Formula & Space group & Theory & Result \\
\hline
C$_{6}$H$_{2}$O$_{2}$N$_{2}$Cl$_{2}$ & P$\bar{1}$, No. 2 & r2SCAN+rVV10 & formation energy relative to the convex hull 544 meV atom⁻¹; atomisation energy per atom 4.87 eV per atom; calculated density 1.89 g/cm^3 \\
LaSeF (lanthanum fluoroselenide) & P6$_{3}$/mmc, No. 194 & r2SCAN+rVV10 & formation energy relative to the convex hull 135 meV atom⁻¹; atomisation energy per atom 5.85 eV per atom; calculated density 5.23 g/cm^3 \\
Zn2BeCl6 & C2/c & r2SCAN+rVV10 & formation energy relative to the convex hull 19 meV atom⁻¹; atomisation energy per atom 3.18 eV per atom; calculated density 2.73 g/cm^3 \\
KLaPuCl6 & P-31c & r2SCAN+rVV10 & formation energy relative to the convex hull 103 meV atom⁻¹; atomisation energy per atom 4.34 eV per atom; calculated density 3.57 g/cm^3; energy of formation including the spin-orbit interaction -2.448 eV per atom \\